Calculated properties

Calculations on orthorhombic Cu₂GeSe₃ with r2SCAN yield a Bader volume averaged over Cu sites of 15.0 Å^3, a Bader volume averaged over Ge sites of 17.2 Å^3 and a Bader volume averaged over Se sites of 27.4 Å^3.

With r²SCAN+rVV10, we obtain for C8H4Cl2N2 (C2/c) an average electron effective mass of 4.30 m_0.

With PET-MAD-S 1.6 (machine-learned potential), we obtain for Al₃MgRh₄ (Cmmm) a ΔE relative to the P4/mmm configuration of -0.297 meV/atom.

With r2SCAN, we obtain for Ca₂EuO₆Ta (Pc) an absolute local spin moment on Eu including SOC of 5.92 μB and a total spin magnetic moment with spin-orbit coupling of 5.98 μB per formula unit.